{"formula": "orthorhombic O8 Sn3 Ti1", "sg": "#71", "case": "calculated at 600 K", "xc": "r²SCAN", "lattice thermal conductivity along the a axis [W m-1 K-1]": 12, "b-axis lattice thermal conductivity [W m-1 K-1]": 9.1, "lattice part of the thermal conductivity along c [W m-1 K-1]": 8.0}
{"formula": "tetragonal Li8 N2 Te1", "sg": "#109", "xc": "r²SCAN", "electron Fröhlich coupling constant": 1.72, "conduction-band polaron binding energy [meV]": 84, "effective mass of the electron polaron [m0]": 0.86, "valence-band Fröhlich constant": 3.13, "polaron binding energy Ep (holes) [meV]": 153}
{"formula": "monoclinic C2 Sc2 Ta1", "sg": "#15", "xc": "r²SCAN", "stiffness matrix element C46 [GPa]": 2.1}
{"formula": "rhombohedral O6 Rh1 Sr2 Zn1", "sg": "#148", "xc": "r²SCAN", "electron effective mass m* [m0]": 1.80}